Calculated properties

* Hf3Ir5 (#65): DFT-r2SCAN Re(ε) at 633 nm 7.7, dielectric loss factor ε″ at 633 nm wavelength 25
* La2AgAl (#123): DFT-r2SCAN Re(ε) at 633 nm -8.1, dielectric loss factor ε″ at 633 nm wavelength 23
* La2PdIn3 (#25): DFT-r2SCAN Re(ε) at 633 nm -0.08, dielectric loss factor ε″ at 633 nm wavelength 17
* La6MgTe8 (#225): r2SCAN+rVV10 Re(ε) at 633 nm 3.8, dielectric loss factor ε″ at 633 nm wavelength 2.7